## K3ErOs2O9 (P-3m1)
DFT-r2SCAN results
cell volume (15 atoms): 193.5 Å³

## Li2C2 (lithium carbide) (Immm)
DFT-r2SCAN results
cell volume: 93.28 Å³
number of formula units Z: 2

## Mn6Zn2CN (P4/mmm)
DFT-PBE results
cell volume: 110.6 Å³
number of atoms in the cell: 10
volume per atom: 11.06 Å³

## Cu4Zn8In (I4/mmm)
DFT-r2SCAN results
cell volume: 367.4 Å³
number of atoms in the cell: 26

## MnCoSn4 (I422)
DFT-PBEsol results
remark: not the ground state
cell volume (12 atoms): 223.3 Å³

## TaSn (P6/mmm)
DFT-r2SCAN results
cell volume (Z = 3): 138.2 Å³
volume per atom: 23.04 Å³

## Cd2Zn6S7Se (P3m1)
PET-OMAD-S (machine-learned potential) results
cell volume: 334.6 Å³
number of formula units Z: 1

## TiSe3 (titanium triselenide) (P21/m)
HSE06+D3 results
cell volume: 172.6 Å³
number of atoms in the cell: 8

## SrMg3S4 (P4/mmm)
r²SCAN+D3(BJ) results
cell volume: 161.6 Å³
number of formula units Z: 1
volume per atom: 20.20 Å³

## SiSe2 (silicon diselenide) (P-3m1)
DFT (LDA) results
cell volume: 61.94 Å³
number of formula units Z: 1

## ErFeAl (Amm2)
DFT-r2SCAN results
cell volume (24 atoms): 429.8 Å³
volume per atom: 17.91 Å³

## LiSb3O4Cl2 (Amm2)
r²SCAN+rVV10 results
cell volume: 323.8 Å³
number of atoms in the cell: 20

## Mn2BeAl (Fm-3m)
DFT-r2SCAN results
cell volume: 198.6 Å³
number of formula units Z: 4
volume per atom: 12.41 Å³

## Na2SeO4 (sodium selenate) (Fddd)
DFT-PBE results
cell volume: 820.4 Å³
number of atoms in the cell: 56
volume per atom: 14.65 Å³

## Mg3InSb3 (P2/m)
DFT-r2SCAN results
cell volume: 438.3 Å³
number of atoms in the cell: 14

## zinc-blende gallium(III) nitride
DFT-r2SCAN results
cell volume (8 atoms): 91.00 Å³
volume per atom: 11.37 Å³